Y2Rh2Zn (C2/c); PET-OMat-S (machine-learned potential); shear modulus (VRH average) 32.01 GPa; Young's modulus (Voigt–Reuss–Hill average) 86.23 GPa; Poisson's ratio (Voigt–Reuss–Hill average) 0.347; polycrystalline P-wave velocity 4.308 km s⁻¹; aggregate shear-wave velocity VS 2.085 km s⁻¹; Debye temperature derived from elastic moduli 255.9 K
RbK2P (Fm-3m, no. 225); PBEsol; shear modulus (VRH average) 9.03 GPa; Young's modulus (Voigt–Reuss–Hill average) 22.99 GPa; elastic stiffness c11 23.31 GPa; elastic stiffness c12 13.64 GPa; elastic stiffness c44 13.71 GPa
KBaP (F-43m, no. 216); PET-MAD-S 1.6+D3(BJ) (machine-learned potential); shear modulus (VRH average) 12.18 GPa; Young's modulus (Voigt–Reuss–Hill average) 31.81 GPa; elastic stiffness c11 51.79 GPa; elastic stiffness c12 14.98 GPa; elastic stiffness c44 9.19 GPa; Poisson's ratio (Voigt–Reuss–Hill average) 0.305
RbScSe2 (R3m, no. 160); PET-OMAD-S (machine-learned potential); shear modulus (VRH average) 24.06 GPa; Young's modulus (Voigt–Reuss–Hill average) 60.49 GPa; elastic stiffness c11 70.53 GPa; elastic stiffness c12 26.63 GPa; elastic stiffness c13 23.37 GPa; elastic stiffness c33 86.27 GPa
BeO (Fm-3m); r2SCAN; shear modulus (VRH average) 155.8 GPa; Young's modulus (Voigt–Reuss–Hill average) 390.0 GPa; elastic stiffness c11 325.5 GPa; elastic stiffness c12 229.9 GPa; elastic stiffness c44 324.3 GPa; vs lab value: BeO (P63mc): shear modulus 143 GPa (density 2.84 g/cm3, not fully dense), Young's modulus 380 GPa (reference value at or below room temperature)
Ba4CdTe5 (I4/mmm, no. 139); PET-OMat-S (machine-learned potential); shear modulus (VRH average) 14.74 GPa; Young's modulus (Voigt–Reuss–Hill average) 37.57 GPa; elastic stiffness c11 45.58 GPa; elastic stiffness c12 23.38 GPa; elastic stiffness c13 13.51 GPa; elastic stiffness c33 57.85 GPa
Sr4CuAuBi2 (P4/nmm, no. 129), 2 + 2 superlattice; PET-MAD-S 1.6+D3(BJ) (machine-learned potential); shear modulus (VRH average) 16.90 GPa; Young's modulus (Voigt–Reuss–Hill average) 43.41 GPa; Poisson's ratio (Voigt–Reuss–Hill average) 0.284; polycrystalline P-wave velocity 2.844 km s⁻¹; aggregate shear-wave velocity VS 1.561 km s⁻¹; Debye temperature derived from elastic moduli 165.3 K
MgSc5Ni4 (P4/mmm, no. 123); MACE-MPA-0 (machine-learned potential); shear modulus (VRH average) 37.96 GPa; Young's modulus (Voigt–Reuss–Hill average) 98.27 GPa; elastic stiffness c11 150.2 GPa; elastic stiffness c12 53.28 GPa; elastic stiffness c13 54.73 GPa; elastic stiffness c33 102.7 GPa
Na3BrI2 (Imm2); PET-OMAD-S (machine-learned potential); shear modulus (VRH average) 1.61 GPa; Young's modulus (Voigt–Reuss–Hill average) 4.60 GPa; Poisson's ratio (Voigt–Reuss–Hill average) 0.434; polycrystalline P-wave velocity 2.243 km s⁻¹; aggregate shear-wave velocity VS 0.766 km s⁻¹; Debye temperature derived from elastic moduli 75.37 K
Y2Se2Te (Immm); HSE06; shear modulus (VRH average) 22.64 GPa; Young's modulus (Voigt–Reuss–Hill average) 57.54 GPa; Poisson's ratio (Voigt–Reuss–Hill average) 0.271; polycrystalline P-wave velocity 3.879 km s⁻¹; aggregate shear-wave velocity VS 2.175 km s⁻¹; Debye temperature derived from elastic moduli 226.6 K
CdGaF6 (R-3, no. 148); PET-MAD-S 1.6 (machine-learned potential); shear modulus (VRH average) 19.53 GPa; Young's modulus (Voigt–Reuss–Hill average) 45.45 GPa; elastic stiffness c11 43.15 GPa; elastic stiffness c12 -3.27 GPa; elastic stiffness c13 20.56 GPa; elastic stiffness c33 64.02 GPa
C4H3OsO4P (Cc, no. 9); rVV10; shear modulus (VRH average) 5.54 GPa; Young's modulus (Voigt–Reuss–Hill average) 14.43 GPa; Poisson's ratio (Voigt–Reuss–Hill average) 0.302
VHfTaO6 (P4_2nm, no. 102); PET-OMat-S (machine-learned potential); shear modulus (VRH average) 83.96 GPa; Young's modulus (Voigt–Reuss–Hill average) 221.7 GPa; elastic stiffness c11 263.9 GPa; elastic stiffness c12 180.8 GPa; elastic stiffness c13 142.0 GPa; elastic stiffness c33 412.4 GPa
Cs4MgCdSn2 (C2/m, no. 12); PBEsol; shear modulus (VRH average) 5.41 GPa; Young's modulus (Voigt–Reuss–Hill average) 14.07 GPa; Poisson's ratio (Voigt–Reuss–Hill average) 0.300; polycrystalline P-wave velocity 2.121 km s⁻¹; aggregate shear-wave velocity VS 1.133 km s⁻¹
SnSi3CGe3 (P3m1, no. 156); PET-OMAD-S (machine-learned potential); shear modulus (VRH average) 50.60 GPa; Young's modulus (Voigt–Reuss–Hill average) 126.6 GPa; elastic stiffness c11 154.3 GPa; elastic stiffness c12 53.56 GPa; elastic stiffness c13 39.76 GPa; elastic stiffness c33 189.8 GPa
Cd3Hg2ZnSe6 (P3m1, no. 156); r2SCAN; shear modulus (VRH average) 15.14 GPa; Young's modulus (Voigt–Reuss–Hill average) 41.42 GPa; elastic stiffness c11 71.38 GPa; elastic stiffness c12 43.36 GPa; elastic stiffness c13 38.04 GPa
HfZrCN (P4mm); PET-OMat-S (machine-learned potential); shear modulus (VRH average) 160.2 GPa; Young's modulus (Voigt–Reuss–Hill average) 391.3 GPa; elastic stiffness c11 447.0 GPa; elastic stiffness c12 156.2 GPa; elastic stiffness c13 107.9 GPa; elastic stiffness c33 468.7 GPa
H3Se2 (P1); PET-OMAD-S+D3(BJ) (machine-learned potential); shear modulus (VRH average) 7.91 GPa; Young's modulus (Voigt–Reuss–Hill average) 19.74 GPa; Poisson's ratio (Voigt–Reuss–Hill average) 0.248
NiCo2 (Fd-3m, no. 227), on the lattice of RhCo2; MACE-MPA-0 (machine-learned potential); shear modulus (VRH average) 64.81 GPa; Young's modulus (Voigt–Reuss–Hill average) 169.4 GPa; elastic stiffness c11 212.6 GPa; elastic stiffness c12 113.5 GPa; elastic stiffness c44 77.55 GPa; Poisson's ratio (Voigt–Reuss–Hill average) 0.307
ordered Si0.1Ge0.9 (Cm, no. 8); PBEsol; shear modulus (VRH average) 50.40 GPa; Young's modulus (Voigt–Reuss–Hill average) 122.0 GPa; Poisson's ratio (Voigt–Reuss–Hill average) 0.210; empirically estimated Vickers hardness 7.610 GPa; polycrystalline P-wave velocity 5.227 km s⁻¹
VIr2Zn (P4/mmm); PET-MAD-S 1.6 (machine-learned potential); shear modulus (VRH average) 87.00 GPa; Young's modulus (Voigt–Reuss–Hill average) 231.4 GPa; elastic stiffness c11 341.7 GPa; elastic stiffness c12 172.4 GPa; elastic stiffness c13 191.8 GPa; elastic stiffness c33 259.4 GPa
Ca6SnSiNF (F-43m, no. 216); r2SCAN; shear modulus (VRH average) 45.02 GPa; Young's modulus (Voigt–Reuss–Hill average) 105.1 GPa; elastic stiffness c11 111.1 GPa; elastic stiffness c12 23.54 GPa; elastic stiffness c44 45.85 GPa
YNiSiN (P4/nmm); SevenNet-l3i5 (machine-learned potential); shear modulus (VRH average) 39.54 GPa; Young's modulus (Voigt–Reuss–Hill average) 108.9 GPa; elastic stiffness c11 162.7 GPa; elastic stiffness c12 113.6 GPa; elastic stiffness c13 136.7 GPa; elastic stiffness c33 321.3 GPa
GeSSe (P63mc); rev-vdW-DF2; shear modulus (VRH average) 20.17 GPa; Young's modulus (Voigt–Reuss–Hill average) 51.30 GPa; elastic stiffness c11 116.5 GPa; elastic stiffness c12 47.83 GPa; elastic stiffness c13 18.82 GPa; elastic stiffness c33 28.04 GPa